First-principles data

Compound; Space group; Case; Functional; Eu Mössbauer isomer shift with respect to EuF3 [mm/s]; e²qQ for Eu [mm/s]; Principal EFG component Vzz at the Eu site [×10²¹ V/m²]; EFG asymmetry parameter η at the Eu site
Sr2EuV2O8; R-3m; Eu-151 Moessbauer spectrometry; r2SCAN; -13.1; -32.05; -25.5; 0.00
EuAg2Si2; I4/mmm; Eu-151 Moessbauer spectrometry; r2SCAN; -9.1; 6.26; 4.98; 0.10
NaEu4S5; I4/m; Eu-151 Moessbauer spectrometry; r²SCAN+rVV10; -8.5; -1.20; -0.96; 0.09